First-principles data

At the r2SCAN+rVV10 level, SbTe (P-3m1) (temp. 300 K) shows a heat-carrier mean free path (median) of 9.5 nm, a median heat-carrier speed of 1.2 km s⁻¹ and a median lifetime of heat-carrying phonons of 7.6 ps.
According to GW (G0W0 from r2SCAN), cubic perovskite KZnF3 (+3% (001) biaxial strain) has a computed electronic band gap of 7.62 eV.
According to GFN1-xTB (tight binding), InGaAl2P4 (P-42m) (+2.4% [001] uniaxial strain) has an atomic volume of 22.9 Å³/atom.
According to r2SCAN, a H_{i}-Ta_{Hf} pair in HfZrO4 (Pc) (ordered alloy) has an E(2+/0) - E_VBM of 2.97 eV, an E(0/-) - E_VBM of 4.02 eV and an E(-/2-) - E_VBM of 4.08 eV.